[PBEsol] CaCN2 in R-3m: lowest zone-centre optic mode frequency (negative when imaginary) = 249.6 cm^-1